{"compound": "TlTa(PO4)2", "space_group": "No. 164", "method": "r2SCAN shifted to the HSE06 gap", "refractive index at 589 nm (across c)": 1.79, "refractive index at 589 nm (along c)": 1.80}
{"compound": "Cs2PaSeI5", "space_group": "No. 107", "method": "r2SCAN shifted to the HSE06 gap+SOC", "refractive index at 589 nm (across c)": 2.15, "refractive index at 589 nm (along c)": 2.22}